Within r2SCAN+rVV10, CaThN2 [I41/amd] is found to have a conventional cell volume of 265.4 Å³, a number of atoms in the cell of 16 and a volume per atom of 16.59 Å³.
MgSi<sub>2</sub>O<sub>5</sub> [C2/c, #15] was studied in DFT-r2SCAN, where its volume of the conventional unit cell equals 358.1 Å³ and its number of atoms in the cell equals 32.
Within DFT-r2SCAN, ordered Si<sub>0.5</sub>Ge<sub>0.5</sub> [Cm, #8] is found to have a unit cell volume (24 atoms) of 552.9 Å³.
Within DFT-r2SCAN, V<sub>3</sub>Co [Fm-3m, #225] is found to have a cell volume V of 198.4 Å³ and a number of formula units Z of 4.
Sc2TiTc3 [P-3m1] was studied in DFT-PBEsol, where its unit cell volume equals 94.14 Å³ and its number of formula units Z equals 1.
Rh<sub>2</sub>AlB<sub>2</sub> [I4/mmm, #139] was studied in DFT (LDA), where its unit cell volume (Z = 2) equals 107.0 Å³.
Within DFT-r2SCAN, Ba<sub>3</sub>Ag<sub>4</sub>Al<sub>4</sub> [Cmcm, #63] is found to have a volume of the conventional unit cell of 1164 Å³ and a number of atoms in the cell of 44.
tetragonal SnAgMn2S4 [I-42m] was studied in DFT-PBEsol, where its volume of the conventional unit cell equals 348.6 Å³ and its number of formula units Z equals 2.
Within SCAN, ScBiO<sub>4</sub> [Cmmm, #65] is found to have a conventional cell volume (12 atoms) of 155.0 Å³.
LuCo2Ge2 [I4/mmm] was studied in MACE-MPA-0 (machine-learned potential), where its unit cell volume equals 155.0 Å³, its number of formula units Z equals 2 and its volume per atom equals 15.50 Å³.
Within DFT-PBEsol, Ag2CuSiS4 [I-4] is found to have a unit-cell volume of 311.7 Å³ and a number of formula units Z of 2.
Sc<sub>3</sub>CuAl<sub>3</sub>Si<sub>2</sub> [P-62m, #189] was studied in vdW-DF2, where its cell volume (9 atoms) equals 158.2 Å³ and its volume per atom equals 17.58 Å³.
SiSF<sub>8</sub> [R3m, #160] was studied in HSE06+D3, where its cell volume (hexagonal axes) equals 460.5 Å³, its number of atoms in the cell equals 30 and its volume per atom equals 15.35 Å³.
Within PET-OMat-S (machine-learned potential), Pt<sub>3</sub>S<sub>4</sub> [Fd-3m, #227] is found to have a unit cell volume of 1022 Å³ and a number of formula units Z of 8.
Within DFT-PBEsol, monoclinic SrBiO<sub>3</sub> is found to have a conventional cell volume of 308.0 Å³ and a number of atoms in the cell of 20.
Within PBE+D4, CuAl<sub>4</sub> [I4/mmm, #139] is found to have a volume of the conventional unit cell of 146.8 Å³ and a number of atoms in the cell of 10.